Calculated properties

According to r²SCAN + SOC, p-type carriers in barium magnesium copper phosphide Ba₃Mg₂Cu₂P₄ (space group #164) (remark: The undoped crystal's own electrons and holes change the coefficient by 10 μV/K or more up to 10¹⁸ per cm³ at 300 K, up to 10¹⁹ at 600 K and up to 10²⁰ at 900 K, and the second set's often at heavier doping and lower temperature too. Those values hang on the gap, and on giving electrons and holes the same relaxation time. r2SCAN usually makes a gap too narrow. HSE06 gives these bands a gap of 0.72 eV) has a Seebeck coefficient (1e+18 cm⁻³ doping, 300 K) of 408 μV/K, a Seebeck coefficient (1e+19 cm⁻³ doping, 300 K) of 256 μV/K, a Seebeck coefficient (1e+20 cm⁻³ doping, 300 K) of 89 μV/K and a Seebeck coefficient (1e+21 cm⁻³ doping, 300 K) of 32 μV/K.

At the r²SCAN + SOC level, p-type carriers in magnesium mercury sulfide MgHgS₂ (space group #156) (remark: The undoped crystal's own electrons and holes change the coefficient by 10 μV/K or more up to 10¹⁸ per cm³ at 900 K, and the second set's often at heavier doping and lower temperature too. Those values hang on the gap, and on giving electrons and holes the same relaxation time. r2SCAN usually makes a gap too narrow. HSE06 gives these bands a gap of 1.72 eV) shows a Seebeck coefficient (1e+18 cm⁻³ doping, 300 K) of 583 μV/K, a Seebeck coefficient (1e+19 cm⁻³ doping, 300 K) of 387 μV/K, a Seebeck coefficient (1e+20 cm⁻³ doping, 300 K) of 205 μV/K and a Seebeck coefficient (1e+21 cm⁻³ doping, 300 K) of 62 μV/K.

At the r²SCAN + SOC level, conduction-band electrons in Bi₄Te₃Se₃ (space group #8) (remark: The undoped crystal's own electrons and holes change the coefficient by 10 μV/K or more up to 10¹⁸ per cm³ at 300 K, up to 10¹⁹ at 600 K and up to 10²⁰ at 900 K, and the second set's often at heavier doping and lower temperature too. Those values hang on the gap, and on giving electrons and holes the same relaxation time. r2SCAN usually makes a gap too narrow. HSE06 gives these bands a gap of 0.21 eV) shows a Seebeck coefficient (1e+18 cm⁻³ doping, 300 K) of -296 μV/K, a Seebeck coefficient (1e+19 cm⁻³ doping, 300 K) of -176 μV/K and a Seebeck coefficient (1e+20 cm⁻³ doping, 300 K) of -57 μV/K.

According to r²SCAN + SOC, conduction-band electrons in silver chromium oxide Ag₂Cr₂O₇ (space group #2) (remark: The undoped crystal's own electrons and holes change the coefficient by 10 μV/K or more up to 10¹⁸ per cm³ at 900 K, and the second set's often at heavier doping and lower temperature too. Those values hang on the gap, and on giving electrons and holes the same relaxation time. r2SCAN usually makes a gap too narrow. HSE06 gives these bands a gap of 2.42 eV; The electrons are so heavy that they may hop rather than move in bands, which the calculation assumes) has a Seebeck coefficient (1e+18 cm⁻³ doping, 300 K) of -740 μV/K, a Seebeck coefficient (1e+19 cm⁻³ doping, 300 K) of -542 μV/K, a Seebeck coefficient (1e+20 cm⁻³ doping, 300 K) of -343 μV/K and a Seebeck coefficient (1e+21 cm⁻³ doping, 300 K) of -146 μV/K.

According to HSE06 + SOC, p-type carriers in half-Heusler HfRhBi has a Seebeck coefficient (1e+18 cm⁻³ doping, 300 K) of 492 μV/K, a Seebeck coefficient (1e+19 cm⁻³ doping, 300 K) of 298 μV/K, a Seebeck coefficient (1e+20 cm⁻³ doping, 300 K) of 130 μV/K and a Seebeck coefficient (1e+21 cm⁻³ doping, 300 K) of 38 μV/K.

At the HSE06 + SOC level, conduction-band electrons in barium nickel sulfide BaNi₂S₄ (space group #11) shows a Seebeck coefficient (1e+18 cm⁻³ doping, 300 K) of -562 μV/K, a Seebeck coefficient (1e+19 cm⁻³ doping, 300 K) of -364 μV/K, a Seebeck coefficient (1e+20 cm⁻³ doping, 300 K) of -177 μV/K and a Seebeck coefficient (1e+21 cm⁻³ doping, 300 K) of -52 μV/K.

According to HSE06 + SOC, conduction-band electrons in Tl₃AsO₄ (space group #173) has a Seebeck coefficient (1e+18 cm⁻³ doping, 300 K) of -433 μV/K, a Seebeck coefficient (1e+19 cm⁻³ doping, 300 K) of -258 μV/K, a Seebeck coefficient (1e+20 cm⁻³ doping, 300 K) of -170 μV/K and a Seebeck coefficient (1e+21 cm⁻³ doping, 300 K) of -64 μV/K.

At the r²SCAN + SOC level, holes in Li2BaSi (space group Pmmn) (remark: The undoped crystal's own electrons and holes change the coefficient by 10 μV/K or more up to 10²⁰ per cm³ at 300 K, up to 10²⁰ at 600 K and up to 10²⁰ at 900 K, and the second set's often at heavier doping and lower temperature too. Those values hang on the overlap, and on giving electrons and holes the same relaxation time. r2SCAN can close a real gap. HSE06 gives these bands no gap) shows a Seebeck coefficient (1e+18 cm⁻³ doping, 300 K) of 14 μV/K, a Seebeck coefficient (1e+19 cm⁻³ doping, 300 K) of 15 μV/K, a Seebeck coefficient (1e+20 cm⁻³ doping, 300 K) of 23 μV/K and a Seebeck coefficient (1e+21 cm⁻³ doping, 300 K) of 18 μV/K.

At the r²SCAN + SOC level, holes in SrCaO2 (space group P4/mmm) shows a Seebeck coefficient (1e+18 cm⁻³ doping, 300 K) of 686 μV/K, a Seebeck coefficient (1e+19 cm⁻³ doping, 300 K) of 489 μV/K, a Seebeck coefficient (1e+20 cm⁻³ doping, 300 K) of 303 μV/K and a Seebeck coefficient (1e+21 cm⁻³ doping, 300 K) of 155 μV/K.

According to r²SCAN + SOC, p-type carriers in Al₄SiC₄ (space group #186) has a Seebeck coefficient (1e+18 cm⁻³ doping, 300 K) of 689 μV/K, a Seebeck coefficient (1e+19 cm⁻³ doping, 300 K) of 491 μV/K, a Seebeck coefficient (1e+20 cm⁻³ doping, 300 K) of 292 μV/K and a Seebeck coefficient (1e+21 cm⁻³ doping, 300 K) of 93 μV/K.

According to HSE06 + SOC, p-type carriers in MgIn₂Te₂Se₂ (space group #5) has a Seebeck coefficient (1e+18 cm⁻³ doping, 300 K) of 431 μV/K, a Seebeck coefficient (1e+19 cm⁻³ doping, 300 K) of 244 μV/K, a Seebeck coefficient (1e+20 cm⁻³ doping, 300 K) of 107 μV/K and a Seebeck coefficient (1e+21 cm⁻³ doping, 300 K) of 61 μV/K.

According to HSE06 + SOC, conduction-band electrons in In₃AsS₃ (space group #8) has a Seebeck coefficient (1e+18 cm⁻³ doping, 300 K) of -258 μV/K, a Seebeck coefficient (1e+19 cm⁻³ doping, 300 K) of -98 μV/K and a Seebeck coefficient (1e+20 cm⁻³ doping, 300 K) of -26 μV/K.

At the r²SCAN+U + SOC level, p-type carriers in titanium niobium oxide TiNb₃O₆ (space group #148) (remark: The undoped crystal's own electrons and holes change the coefficient by 10 μV/K or more up to 10¹⁸ per cm³ at 600 K and up to 10²⁰ at 900 K, and the second set's often at heavier doping and lower temperature too. Those values hang on the gap, and on giving electrons and holes the same relaxation time. HSE06 gives these bands a gap of 1.36 eV) shows a Seebeck coefficient (1e+18 cm⁻³ doping, 300 K) of 669 μV/K, a Seebeck coefficient (1e+19 cm⁻³ doping, 300 K) of 471 μV/K, a Seebeck coefficient (1e+20 cm⁻³ doping, 300 K) of 274 μV/K and a Seebeck coefficient (1e+21 cm⁻³ doping, 300 K) of 98 μV/K.

According to r²SCAN + SOC, p-type carriers in Sn₇GeO₁₆ (space group #71) has a Seebeck coefficient (1e+18 cm⁻³ doping, 300 K) of 549 μV/K, a Seebeck coefficient (1e+19 cm⁻³ doping, 300 K) of 352 μV/K, a Seebeck coefficient (1e+20 cm⁻³ doping, 300 K) of 168 μV/K and a Seebeck coefficient (1e+21 cm⁻³ doping, 300 K) of 49 μV/K.

At the HSE06 + SOC level, p-type carriers in Ba₂Sr₂As₂O (space group #139) shows a Seebeck coefficient (1e+18 cm⁻³ doping, 300 K) of 380 μV/K, a Seebeck coefficient (1e+19 cm⁻³ doping, 300 K) of 194 μV/K and a Seebeck coefficient (1e+20 cm⁻³ doping, 300 K) of 68 μV/K.

According to HSE06 + SOC, electrons in Pb2PdCl6 (space group P21/c) (remark: The electrons are so heavy that they may hop rather than move in bands, which the calculation assumes) has a Seebeck coefficient (1e+18 cm⁻³ doping, 300 K) of -725 μV/K, a Seebeck coefficient (1e+19 cm⁻³ doping, 300 K) of -526 μV/K, a Seebeck coefficient (1e+20 cm⁻³ doping, 300 K) of -329 μV/K and a Seebeck coefficient (1e+21 cm⁻³ doping, 300 K) of -136 μV/K.

At the HSE06 + SOC level, conduction-band electrons in rock salt BaS (space group #225) shows a Seebeck coefficient (1e+18 cm⁻³ doping, 300 K) of -500 μV/K, a Seebeck coefficient (1e+19 cm⁻³ doping, 300 K) of -304 μV/K, a Seebeck coefficient (1e+20 cm⁻³ doping, 300 K) of -128 μV/K and a Seebeck coefficient (1e+21 cm⁻³ doping, 300 K) of -32 μV/K.

At the HSE06 + SOC level, p-type carriers in calcium aluminum antimonide Ca₅Al₂Sb₆ (space group #55) shows a Seebeck coefficient (1e+18 cm⁻³ doping, 300 K) of 517 μV/K, a Seebeck coefficient (1e+19 cm⁻³ doping, 300 K) of 321 μV/K and a Seebeck coefficient (1e+20 cm⁻³ doping, 300 K) of 140 μV/K.

At the r²SCAN + SOC level, p-type carriers in strontium vanadium oxide Sr₄V₂O₉ (space group #165) (remark: The holes are so heavy that they may hop rather than move in bands, which the calculation assumes) shows a Seebeck coefficient (1e+18 cm⁻³ doping, 300 K) of 823 μV/K, a Seebeck coefficient (1e+19 cm⁻³ doping, 300 K) of 625 μV/K, a Seebeck coefficient (1e+20 cm⁻³ doping, 300 K) of 426 μV/K and a Seebeck coefficient (1e+21 cm⁻³ doping, 300 K) of 223 μV/K.

According to HSE, p-type carriers in aragonite-type PrBO₃ has a Seebeck coefficient (1e+18 cm⁻³ doping, 300 K) of 631 μV/K, a Seebeck coefficient (1e+19 cm⁻³ doping, 300 K) of 433 μV/K, a Seebeck coefficient (1e+20 cm⁻³ doping, 300 K) of 237 μV/K and a Seebeck coefficient (1e+21 cm⁻³ doping, 300 K) of 77 μV/K.

At the r²SCAN + SOC level, p-type carriers in titanium tin oxide TiSn₃O₈ (space group #71) shows a Seebeck coefficient (1e+18 cm⁻³ doping, 300 K) of 554 μV/K, a Seebeck coefficient (1e+19 cm⁻³ doping, 300 K) of 358 μV/K, a Seebeck coefficient (1e+20 cm⁻³ doping, 300 K) of 173 μV/K and a Seebeck coefficient (1e+21 cm⁻³ doping, 300 K) of 52 μV/K.

At the HSE06 + SOC level, p-type carriers in calcium gallium oxide Ca₅Ga₆O₁₄ (space group #36) shows a Seebeck coefficient (1e+18 cm⁻³ doping, 300 K) of 713 μV/K, a Seebeck coefficient (1e+19 cm⁻³ doping, 300 K) of 515 μV/K, a Seebeck coefficient (1e+20 cm⁻³ doping, 300 K) of 318 μV/K and a Seebeck coefficient (1e+21 cm⁻³ doping, 300 K) of 127 μV/K.

At the r²SCAN + SOC level, p-type carriers in SrVAsO₆ (space group #163) (remark: The holes are so heavy that they may hop rather than move in bands, which the calculation assumes) shows a Seebeck coefficient (1e+18 cm⁻³ doping, 300 K) of 774 μV/K, a Seebeck coefficient (1e+19 cm⁻³ doping, 300 K) of 576 μV/K, a Seebeck coefficient (1e+20 cm⁻³ doping, 300 K) of 378 μV/K and a Seebeck coefficient (1e+21 cm⁻³ doping, 300 K) of 190 μV/K.

According to r²SCAN + SOC, electrons in Ga2Te3 (space group Cc) (remark: The undoped crystal's own electrons and holes change the coefficient by 10 μV/K or more up to 10¹⁸ per cm³ at 900 K, and the second set's often at heavier doping and lower temperature too. Those values hang on the gap, and on giving electrons and holes the same relaxation time. r2SCAN usually makes a gap too narrow. HSE06 gives these bands a gap of 1.15 eV) has a Seebeck coefficient (1e+18 cm⁻³ doping, 300 K) of -459 μV/K, a Seebeck coefficient (1e+19 cm⁻³ doping, 300 K) of -269 μV/K, a Seebeck coefficient (1e+20 cm⁻³ doping, 300 K) of -116 μV/K and a Seebeck coefficient (1e+21 cm⁻³ doping, 300 K) of -49 μV/K.

At the r²SCAN + SOC level, conduction-band electrons in sodium copper arsenide Na₂CuAs (space group #63) (remark: The undoped crystal's own electrons and holes change the coefficient by 10 μV/K or more up to 10¹⁸ per cm³ at 900 K, and the second set's often at heavier doping and lower temperature too. Those values hang on the gap, and on giving electrons and holes the same relaxation time. r2SCAN usually makes a gap too narrow. HSE06 gives these bands a gap of 1.27 eV) shows a Seebeck coefficient (1e+18 cm⁻³ doping, 300 K) of -412 μV/K, a Seebeck coefficient (1e+19 cm⁻³ doping, 300 K) of -226 μV/K, a Seebeck coefficient (1e+20 cm⁻³ doping, 300 K) of -103 μV/K and a Seebeck coefficient (1e+21 cm⁻³ doping, 300 K) of -35 μV/K.

At the HSE06 + SOC level, conduction-band electrons in YCd₄O(BO₃)₃ (space group #8) shows a Seebeck coefficient (1e+18 cm⁻³ doping, 300 K) of -377 μV/K, a Seebeck coefficient (1e+19 cm⁻³ doping, 300 K) of -189 μV/K and a Seebeck coefficient (1e+20 cm⁻³ doping, 300 K) of -57 μV/K.

According to HSE06 + SOC, conduction-band electrons in barium tin fluoride BaSn₂F₆ (space group #15) has a Seebeck coefficient (1e+18 cm⁻³ doping, 300 K) of -639 μV/K, a Seebeck coefficient (1e+19 cm⁻³ doping, 300 K) of -441 μV/K, a Seebeck coefficient (1e+20 cm⁻³ doping, 300 K) of -248 μV/K and a Seebeck coefficient (1e+21 cm⁻³ doping, 300 K) of -81 μV/K.

According to HSE06 + SOC, conduction-band electrons in gallium fluoride GaF₂ (space group #15) has a Seebeck coefficient (1e+18 cm⁻³ doping, 300 K) of -419 μV/K, a Seebeck coefficient (1e+19 cm⁻³ doping, 300 K) of -227 μV/K and a Seebeck coefficient (1e+20 cm⁻³ doping, 300 K) of -76 μV/K.

According to HSE06 + SOC, p-type carriers in strontium iridium germanide SrIr₂Ge₂ (space group #139) has a Seebeck coefficient (1e+18 cm⁻³ doping, 300 K) of -1 μV/K, a Seebeck coefficient (1e+19 cm⁻³ doping, 300 K) of -1 μV/K, a Seebeck coefficient (1e+20 cm⁻³ doping, 300 K) of -1 μV/K and a Seebeck coefficient (1e+21 cm⁻³ doping, 300 K) of -1 μV/K.

According to HSE06 + SOC, holes in Ca2SnTe3 (space group Immm) has a Seebeck coefficient (1e+18 cm⁻³ doping, 300 K) of 589 μV/K, a Seebeck coefficient (1e+19 cm⁻³ doping, 300 K) of 393 μV/K, a Seebeck coefficient (1e+20 cm⁻³ doping, 300 K) of 212 μV/K and a Seebeck coefficient (1e+21 cm⁻³ doping, 300 K) of 39 μV/K.

According to r²SCAN + SOC, p-type carriers in elpasolite Cs₂KScCl₆ has a Seebeck coefficient (1e+18 cm⁻³ doping, 300 K) of 746 μV/K, a Seebeck coefficient (1e+19 cm⁻³ doping, 300 K) of 548 μV/K, a Seebeck coefficient (1e+20 cm⁻³ doping, 300 K) of 350 μV/K and a Seebeck coefficient (1e+21 cm⁻³ doping, 300 K) of 154 μV/K.

According to HSE06 + SOC, p-type carriers in silver indium aluminum selenide Ag₃InAl₂Se₆ (space group #82) has a Seebeck coefficient (1e+18 cm⁻³ doping, 300 K) of 501 μV/K, a Seebeck coefficient (1e+19 cm⁻³ doping, 300 K) of 310 μV/K, a Seebeck coefficient (1e+20 cm⁻³ doping, 300 K) of 152 μV/K and a Seebeck coefficient (1e+21 cm⁻³ doping, 300 K) of 64 μV/K.